When Cd2HgS2Te (Cm) is calculated with HSE, the unit cell volume is 342.9 Å³ and the number of atoms in the cell is 12.

When Cs2Ta(O2)F5 (P1) is calculated with r²SCAN+rVV10, the unit cell volume (10 atoms) is 180.6 Å³ and the volume per atom is 18.06 Å³.

We ran r²SCAN+rVV10 on Ag2ScSbO5 (P3) and found that its cell volume V (54 atoms) is 722.5 Å³.

When C11H11N5O7 (Cc) is calculated with r²SCAN+rVV10, the volume of the conventional unit cell is 1278 Å³ and the number of atoms in the cell is 136.

When SrCaMgPBi (Cmc21) is calculated with HSE, the unit cell volume is 587.1 Å³ and the number of formula units Z is 4.

When Co5PdNi4 (P3m1) is calculated with SevenNet-0 (machine-learned potential), the cell volume is 114.3 Å³ and the number of atoms in the cell is 10.

We ran r²SCAN on Rb4OBr2 (I4/mmm) and found that its cell volume (14 atoms) is 512.8 Å³ and its volume per atom is 36.63 Å³.

We ran PET-OMat-S (machine-learned potential) on CsRhS2 (Immm) and found that its volume of the conventional unit cell (16 atoms) is 479.8 Å³.